Simulation summary

[r²SCAN] Mg6ZnIn2 in P42/mnm: conventional cell volume (Z = 2) = 386.5 Å³
[r²SCAN] bixbyite In2O3 in Ia-3: conventional cell volume (80 atoms) = 1054 Å³, volume per atom = 13.18 Å³
[PBEsol] tetragonal SnLa2BaO6 in P4/mmm: conventional cell volume (Z = 1) = 181.5 Å³
[MACE-MPA-0 (machine-learned potential)] orthorhombic Ti2GeO in Cmmm (remark: doubtful: it relaxed to a cell whose proportions differ from the given one's by over 8%): conventional cell volume (8 atoms) = 121.4 Å³
[PBE] tetragonal Ti2SrPbO6 in P4/mmm: conventional cell volume = 123.8 Å³, number of formula units Z = 1, volume per atom = 12.38 Å³
[r²SCAN] trigonal LaSr2N2 in P-3m1: conventional cell volume (Z = 1) = 125.5 Å³, volume per atom = 25.09 Å³
[PET-OMAD-S (machine-learned potential)] A15 PbNb3: conventional cell volume (Z = 2) = 149.7 Å³, volume per atom = 18.72 Å³
[LDA] cubic TcTi in Pm-3m: conventional cell volume (2 atoms) = 28.15 Å³
[r²SCAN] orthorhombic Cu5Zr3 in Fmm2: conventional cell volume = 5101 Å³, number of atoms in the cell = 320
[r2SCAN+rVV10] monoclinic Sn2Hg3Rb2F12 in C2/m: conventional cell volume = 681.7 Å³, number of atoms in the cell = 38, volume per atom = 17.94 Å³
[PBEsol] monoclinic AlScGe in C2/m: conventional cell volume = 212.7 Å³, number of atoms in the cell = 12
[PBEsol] monoclinic AgLaPbSe3 in P2_1/m: conventional cell volume (12 atoms) = 325.0 Å³
[PBE] B2 CdSr: conventional cell volume = 67.13 Å³, number of formula units Z = 1
[r2SCAN+rVV10] tetragonal In2PdRhLa in P4/nmm: conventional cell volume = 221.6 Å³, number of formula units Z = 2, volume per atom = 22.16 Å³
[r2SCAN+D3(BJ)] w-BN in P63mc: conventional cell volume = 23.39 Å³, number of atoms in the cell = 4
[PBE] rhombohedral Ga2BiLaO6 in R32: conventional cell volume (hexagonal axes) = 363.5 Å³, number of formula units Z = 3
[PET-OMAD-S (machine-learned potential)] cubic PtVSr2O6 in Fm-3m: conventional cell volume (40 atoms) = 473.4 Å³, volume per atom = 11.84 Å³
[PBE0] tetragonal Au3PSe4 in I-42m: conventional cell volume = 392.0 Å³, number of atoms in the cell = 16, volume per atom = 24.50 Å³
[r2SCAN+rVV10] monoclinic Al2FeCl8 in C2/m: conventional cell volume (22 atoms) = 552.2 Å³
[r²SCAN] orthorhombic Au2O3 in Fdd2: conventional cell volume (40 atoms) = 531.3 Å³
[LDA] rhombohedral Sb2S3 in R-3m: conventional cell volume (hexagonal axes) = 345.7 Å³, number of atoms in the cell = 15, volume per atom = 23.05 Å³
[PBEsol] rhombohedral ZnPbTe2 in R-3m: conventional cell volume (hexagonal axes, Z = 3) = 329.2 Å³
[PBE] trigonal VO4B in P3m1: conventional cell volume = 123.2 Å³, number of formula units Z = 1
[PBEsol] monoclinic Pd4GeSi3 in Pm: conventional cell volume (8 atoms) = 119.0 Å³, volume per atom = 14.88 Å³
[PBEsol] Ba2TbSbO6 in Fm-3m: conventional cell volume (Z = 4) = 599.3 Å³
[PET-OMat-S (machine-learned potential)] orthorhombic Al2InAs3 in Pmn2_1: conventional cell volume (12 atoms) = 304.5 Å³
[PET-OMat-S (machine-learned potential)] AlGa3P4 in I-42m: conventional cell volume = 334.0 Å³, number of atoms in the cell = 16
[r2SCAN+U] cubic NiMgO2 in Fd-3m: conventional cell volume (Z = 16) = 590.1 Å³
[PBEsol] monoclinic Bi2Mg2Sr in C2/m: conventional cell volume = 308.9 Å³, number of formula units Z = 2
[GFN1-xTB (tight binding)] monoclinic Ti6CN5 in C2/m: conventional cell volume = 223.7 Å³, number of atoms in the cell = 24, volume per atom = 9.319 Å³
[r2SCANh] Cu8SnGe7O8N8 in Cm: conventional cell volume = 864.0 Å³, number of formula units Z = 2, volume per atom = 13.50 Å³
[r²SCAN] tetragonal PtLa2CaBa in P4/mmm: conventional cell volume (Z = 1) = 199.8 Å³